Simulation summary

cubic Nb3Rh (space group No. 223), (100) facet, outermost layer half a plane of Nb, subsurface Nb2Rh by r²SCAN => surface energy 2.7 J/m^2
rocksalt ScAs (space group No. 225), (001) facet, film 10.8 angstroms in thickness by SevenNet-l3i5 (machine-learned potential) => surface energy 0.6 J/m^2
Th2Cu2Sn (space group P4/mbm), (201) surface by r2SCAN+rVV10 => surface energy 1.4 J/m^2
hexagonal NbSe2 (space group No. 194), (0001) facet by PBEsol => surface energy 0.1 J/m^2
cubic Mg3Hg12TiS16 (space group No. 217), (310) facet by r2SCAN+rVV10 (remark: perhaps lowered by a distortion) => surface energy 0.4 J/m^2
hexagonal Zr4Al3C6 (space group No. 194), (10-10) facet, outermost layer half a plane of Zr4C2, subsurface Zr2Al3C5 by r²SCAN => surface energy 3.2 J/m^2
orthorhombic LuCuO2 (space group No. 62), (101) facet by r²SCAN => surface energy 1.0 J/m^2
tetragonal FeZn2 (space group No. 139), (110) facet, film 7.3 angstroms in thickness by r²SCAN => surface energy 1.5 J/m^2
monoclinic SrAuSbSe3 (space group No. 11), (010) facet, film 8.0 angstroms in thickness by PET-OMAD-S (machine-learned potential) => surface energy 0.2 J/m^2
tetragonal FeCo2Al3 (space group No. 123), (110) facet, film 8.0 angstroms in thickness by GAM (remark: doubtful: it includes the strain energy of another functional's geometry) => surface energy 2.5 J/m^2
orthorhombic Ba3Rh (space group No. 63), (100) facet, film 10.6 angstroms in thickness by PBEsol => surface energy 0.5 J/m^2
wurtzite GaAs (space group P63mc), (21-30) surface by r2SCAN+rVV10 => surface energy 0.8 J/m^2 [measured: GaAs (zinc-blende, F-43m): surface energy = 0.86 J/m² ((110) face)]
TlFeS2 (space group C2/m), (100) surface, 10.1 Å film by mBEEF (remark: not the ground state; doubtful: it includes the strain energy of another functional's geometry) => surface energy 0.2 J/m^2
orthorhombic Y2GaTe (space group No. 63), (101) facet, outermost layer Y2GaTe, subsurface Y2GaTe by r2SCAN+rVV10 => surface energy 0.9 J/m^2
monoclinic Sr3GaN3 (space group No. 14), (10-1) facet by r2SCAN+rVV10 => surface energy 1.0 J/m^2
trigonal Nd2NiHfAs2F4 (space group No. 156), (10-13) facet, spin polarisation off by r²SCAN => surface energy 1.1 J/m^2